Formula & Symmetry & Theory & Result \\
\hline
tetragonal Cs$_{2}$CdI$_{2}$Cl$_{2}$ & I4/mmm & r²SCAN+rVV10 & volume of the unit cell 531.2 Å³; number of atoms in the cell 14; volume per atom 37.94 Å³ \\
triclinic Fe$_{4}$RhPt$_{4}$B & P1 & DFT (r2SCAN) & volume of the unit cell (10 atoms) 133.4 Å³; volume per atom 13.34 Å³ \\
Cd2SeTe & P3m1 & PET-MAD-S 1.6 (machine-learned potential) & volume of the unit cell (4 atoms) 128.2 Å³; volume per atom 32.04 Å³ \\
Ba2AgCuAs2 & P-6m2 & hybrid DFT (HSE06) & volume of the unit cell (Z = 1) 160.6 Å³ \\
Cu4AuIn & C2/m & MACE-MPA-0 (machine-learned potential) & volume of the unit cell (12 atoms) 175.6 Å³ \\
rhombohedral NiCuH$_{6}$ & R$\bar{3}$ & DFT (r2SCAN) & volume of the unit cell (hexagonal axes) 165.7 Å³; number of formula units Z 3 \\
orthorhombic LiCaMg & Imma & DFT (PBEsol) & volume of the unit cell (12 atoms) 324.8 Å³; volume per atom 27.07 Å³ \\
Cu3NiTe2Se2 & Cmm2 & AM05 & volume of the unit cell 335.5 Å³; number of atoms in the cell 16 \\
CsRb3C4N4 & Fmm2 & hybrid DFT (HSE06) & volume of the unit cell 1348 Å³; number of atoms in the cell 48 \\
ThGa2 & I41/amd & DFT (r2SCAN) & volume of the unit cell 266.2 Å³; number of formula units Z 4 \\
hexagonal Ba$_{5}$As$_{3}$Br & P6$_{3}$/mcm & r²SCAN+rVV10 & volume of the unit cell 620.3 Å³; number of atoms in the cell 18 \\
Rb3InPu3S8 & R-3m & r²SCAN+rVV10 & volume of the unit cell (hexagonal axes) 1303 Å³; number of atoms in the cell 45 \\
rhombohedral ScInGa$_{2}$O$_{6}$ & R3 & MACE-MPA-0 (machine-learned potential) & volume of the unit cell (hexagonal axes) 338.0 Å³; number of atoms in the cell 30 \\
Th2IrS & R-3m & DFT (r2SCAN) & volume of the unit cell (hexagonal axes, 12 atoms) 310.0 Å³ \\
NaPd2GaSe4 & I-42d & hybrid DFT (HSE06) & volume of the unit cell (32 atoms) 917.1 Å³ \\
monoclinic TeSe$_{3}$O$_{8}$ & Pm & r²SCAN+D3(BJ) & volume of the unit cell (12 atoms) 171.0 Å³; volume per atom 14.25 Å³ \\